At the PBE level, PdSrN (P4_2/mmc, tetragonal) shows a conventional cell volume (6 atoms) of 114.5 Å³. According to PBE, Nb4ZrHf (F-43m, cubic) has a unit cell volume of 483.9 Å³ and a number of formula units Z of 4. At the r²SCAN level, hexagonal diamond Si (P63/mmc) shows a unit-cell volume of 80.46 Å³ and a number of atoms in the cell of 4. At the r2SCAN+U level, manganese(II) chromate (P-1, triclinic) shows a cell volume of 168.8 Å³ and a number of atoms in the cell of 18. According to rev-vdW-DF2, Sn2LiSi4 (Amm2, orthorhombic) has a volume of the unit cell (Z = 2) of 293.2 Å³. According to HSE06, In4N3As (P3m1) has a volume of the conventional unit cell of 145.0 Å³ and a number of atoms in the cell of 8. According to r²SCAN, NiPtSn (P63/mmc) has a conventional cell volume of 91.08 Å³ and a number of atoms in the cell of 6. At the PBEsol level, MnTa2 (P2_1/m, monoclinic) shows a unit cell volume (6 atoms) of 91.74 Å³. According to BEEF-vdW, Ga4Au4ZrHfBa2 (Imm2, orthorhombic) has a volume of the conventional unit cell of 568.4 Å³, a number of formula units Z of 2 and a volume per atom of 23.68 Å³. At the PET-OMat-S (machine-learned potential) level, Ga2InP3 (P3m1, trigonal) shows a conventional cell volume (6 atoms) of 136.2 Å³. According to r2SCAN+rVV10, CrOF (P41212) has a volume of the conventional unit cell of 124.2 Å³ and a number of formula units Z of 4. At the PET-OMat-S (machine-learned potential) level, Pb5SnTe6 (C2/m) shows a cell volume of 841.2 Å³ and a number of formula units Z of 2. According to HSE06, Al4GaInP6 (P1, triclinic) has a volume of the conventional unit cell of 254.5 Å³ and a number of formula units Z of 1. According to PBEsol, BaLaPd2Sb2 (P-3m1) has a unit-cell volume (6 atoms) of 161.2 Å³ and a volume per atom of 26.86 Å³. At the PET-OMat-S (machine-learned potential) level, FeCu2In4 (I4/mmm) (remark: not the ground state) shows a volume of the conventional unit cell of 260.6 Å³ and a number of atoms in the cell of 14. At the PBEsol level, Tl2Bi2Te3Se (Cm) shows a volume of the unit cell of 519.0 Å³ and a number of atoms in the cell of 16.